Simulation summary

[r2SCAN] monoclinic Sr2YBiO6 (C2/m, No. 12): energy above the ground-state hull = 13 meV atom⁻¹, cohesion energy = 5.36 eV per atom, density = 6.34 g/cm³, heat of formation with spin-orbit effects included = -2.610 eV per atom
[r²SCAN+U+rVV10] monoclinic BaMnCl6 (C2/c, No. 15): energy above the ground-state hull = 0.0 meV atom⁻¹, density = 3.19 g/cm³
[r²SCAN+rVV10] CH2ClI (Pna21): energy above the ground-state hull = 185 meV atom⁻¹, cohesion energy = 3.16 eV per atom, density = 3.03 g/cm³, heat of formation with spin-orbit effects included = -0.129 eV per atom
[r²SCAN+rVV10] Tl5Te2I (I4/mcm): energy above the ground-state hull = 0.0 meV atom⁻¹, cohesion energy = 2.73 eV per atom, density = 8.49 g/cm³, heat of formation with spin-orbit effects included = -0.388 eV per atom [lab value: formation enthalpy -301.1 kJ/mol (298 K, EMF)]
[r2SCAN] monoclinic CaP3 (C2/m, No. 12): energy above the ground-state hull = 34 meV atom⁻¹, cohesion energy = 3.78 eV per atom, density = 2.69 g/cm³
[r²SCAN+U] monoclinic Sr2Fe(BO3)2 (C2/m, No. 12): energy above the ground-state hull = 0.0 meV atom⁻¹, density = 4.53 g/cm³
[r²SCAN+rVV10] C10H16I2N2O2 (P21/c): energy above the ground-state hull = 116 meV atom⁻¹, cohesion energy = 4.46 eV per atom, density = 2.21 g/cm³, heat of formation with spin-orbit effects included = -0.310 eV per atom
[r²SCAN+U+rVV10] monoclinic RbNaMnCl4 (P21/m, No. 11): energy above the ground-state hull = 78 meV atom⁻¹, density = 2.60 g/cm³
[r2SCAN] tetragonal Sr3CaMn2O5S2 (I-4m2, No. 119): energy above the ground-state hull = 92 meV atom⁻¹, cohesion energy = 5.12 eV per atom, density = 4.30 g/cm³
[r²SCAN+rVV10] tetragonal SrGaAlTe4 (P4/nbm, No. 125): energy above the ground-state hull = 1 meV atom⁻¹, cohesion energy = 3.61 eV per atom, density = 5.04 g/cm³, heat of formation with spin-orbit effects included = -0.928 eV per atom
[r2SCAN] rhombohedral LiPaF6 (R-3, No. 148): energy above the ground-state hull = 0.0 meV atom⁻¹, cohesion energy = 5.49 eV per atom, density = 5.17 g/cm³, heat of formation with spin-orbit effects included = -3.855 eV per atom
[r2SCAN] tetragonal Sr3Cu2Sc2O5S2 (I4/mmm, No. 139): energy above the ground-state hull = 46 meV atom⁻¹, cohesion energy = 5.61 eV per atom, density = 4.83 g/cm³
[r²SCAN+U] ZnInVO4 (C2/m): energy above the ground-state hull = 60 meV atom⁻¹, density = 5.99 g/cm³
[r²SCAN+rVV10] rhombohedral AcHI2 (R3m, No. 160): energy above the ground-state hull = 0.0 meV atom⁻¹, cohesion energy = 3.80 eV per atom, density = 6.13 g/cm³, heat of formation with spin-orbit effects included = -1.519 eV per atom
[r²SCAN+rVV10] monoclinic C5H3NO5 (C2/c, No. 15): energy above the ground-state hull = 466 meV atom⁻¹, cohesion energy = 5.04 eV per atom, density = 1.79 g/cm³
[r²SCAN+U] triclinic FrMn(HSO4)(SO4)·2H2O (P1, No. 1): energy above the ground-state hull = 4 meV atom⁻¹, density = 3.46 g/cm³, heat of formation with spin-orbit effects included = -1.573 eV per atom
[r2SCAN] monoclinic Gd3(BO3)2F3 (C2/c, No. 15): energy above the ground-state hull = 16 meV atom⁻¹, cohesion energy = 6.76 eV per atom, density = 6.63 g/cm³ [lab value: density 6.628 g/cm³ (single crystal, 293 K, X-ray density, single-crystal X-ray diffraction)]
[r²SCAN+U] CsRbMnF6 (F-43m): energy above the ground-state hull = 7 meV atom⁻¹, density = 3.85 g/cm³
[r²SCAN+rVV10] hexagonal CsAuCl2 (P63/mmc, No. 194): energy above the ground-state hull = 167 meV atom⁻¹, cohesion energy = 3.05 eV per atom, density = 3.52 g/cm³, heat of formation with spin-orbit effects included = -1.227 eV per atom
[r²SCAN+rVV10] KNaZrCl6 (P-31c): energy above the ground-state hull = 17 meV atom⁻¹, cohesion energy = 4.00 eV per atom, density = 2.33 g/cm³
[r2SCAN] orthorhombic CuScOSe (P2221, No. 17): energy above the ground-state hull = 147 meV atom⁻¹, cohesion energy = 5.25 eV per atom, density = 4.50 g/cm³
[r²SCAN+rVV10] C12H11N3 (P21): energy above the ground-state hull = 244 meV atom⁻¹, cohesion energy = 5.05 eV per atom, density = 1.35 g/cm³
[r²SCAN+U] orthorhombic Na2CuAlF7 (Imma, No. 74): energy above the ground-state hull = 13 meV atom⁻¹, density = 3.44 g/cm³
[r²SCAN+U] BiNiTaO6 (P42nm): energy above the ground-state hull = 60 meV atom⁻¹, density = 8.39 g/cm³, heat of formation with spin-orbit effects included = -1.846 eV per atom